Computed values

Task: estimate the r2SCAN result for RuPdGa₂ (P4/mmm).
Answer: permittivity at 633 nm (ε1) 0.14 and permittivity at 633 nm (ε2) 16